First-principles data

AlN in P63mc, Ge migration by the interstitial mechanism, wurtzite, charge +4 | HSE06 (remark: In r2SCAN a form with the displaced host atom further from the guest, or the host further rearranged, lies up to 0.5 eV below the lowest compact form) | migration energy for two-dimensional diffusion in the (0 0 1) plane: 2.49 eV
Rb2AgVS4 in Fddd, on the r2SCAN+rVV10 structure | QSGW | calculated band gap Eg: 3.0 eV